Simulation summary

Ba2 La1 O6 Ru1 (R-3) / HLE17 (remark: not the ground state) / magnetic moment per formula unit 3.00 μB
tetragonal Gd$_2$ScAlO$_6$ (P4/mmm, tetragonal) / GGA-PBE (remark: another spin order may be lower) / magnetic moment per formula unit 14.0 μB
rhombohedral LaAg$_8$Te$_6$ (R-3, rhombohedral) / r2SCAN+rVV10 / total magnetic moment 0.00 μB per formula unit
triclinic Mn$_5$P$_3$N$_8$ (P1, triclinic) / r2SCAN meta-GGA / total spin moment 0.00 μB per formula unit